Computed values

La3MnWO6S3 [P63/m]
functional: DFT (r2SCAN)
volume of the unit cell: 430.9 Å³
number of atoms in the cell: 28